Formula & Space group & Method & Result \\
\hline
ZrTi2S6 & No. 164 & rev-vdW-DF2 & conventional cell volume 180.6 Å³; number of formula units Z 1 \\
In4AlP5 & No. 160 & r2SCAN meta-GGA & conventional cell volume (hexagonal axes, 30 atoms) 738.6 Å³ \\
o-yttrium manganite & - & r2SCAN meta-GGA & conventional cell volume (Z = 4) 225.6 Å³; volume per atom 11.28 Å³ \\
ZrTiN2Cl2 & Pmm2 & PET-MAD-S 1.6+D3(BJ) (machine-learned potential) & conventional cell volume 110.2 Å³; number of formula units Z 1 \\
GaSb & I-4m2 & DFT (PBEsol) & conventional cell volume 91.07 Å³; number of formula units Z 2; volume per atom 22.77 Å³ \\
C10H12N2O8S2 & P-1 & r2SCAN+rVV10 & conventional cell volume 340.7 Å³; number of atoms in the cell 34; volume per atom 10.02 Å³ \\
antimony tribromide & No. 2 & r2SCAN+D3(BJ) & conventional cell volume (Z = 2) 289.0 Å³ \\
CrTi2HfN4 & No. 8 & MACE-MPA-0 (machine-learned potential) & conventional cell volume (Z = 2) 158.2 Å³ \\
barium monosilicide & No. 63 & DFT (PBE) & conventional cell volume 253.9 Å³; number of atoms in the cell 8 \\
Sc2Al & No. 194 & BLYP & conventional cell volume 131.0 Å³; number of formula units Z 2; volume per atom 21.84 Å³ \\
RaBaZr2O6 & No. 225 & r2SCAN meta-GGA & conventional cell volume (40 atoms) 603.6 Å³ \\
beta-GaSe & P63/mmc & DFT-LDA & conventional cell volume 193.0 Å³; number of formula units Z 4; volume per atom 24.12 Å³ \\